Computed values

Crystal; Space group; Functional; Result
tetragonal zircon BiVO4; -; SevenNet-0 (machine-learned potential); "unit-cell volume 357.5 Å³; number of formula units Z 4"
Cd2ZnAlSi2As5S; P1; r2SCAN; "cell volume 277.8 Å³; number of formula units Z 1"
BaSb; Immm; r2SCAN+rVV10; "cell volume (8 atoms) 362.6 Å³; volume per atom 45.32 Å³"
Al2AsP; P-4m2; PBEsol; "conventional cell volume 86.83 Å³; number of formula units Z 1; volume per atom 21.71 Å³"